AcSr₂KSe₄ (No. 10); r²SCAN+rVV10; electron m* (∥ b): 0.33 m_0; electron effective mass along [101]: 0.33 m_0; electron effective mass along [101̄]: 3.0 m_0
Gd₅La₃O₁₂ (No. 24); DFT (r2SCAN); magnetization: 0.24 T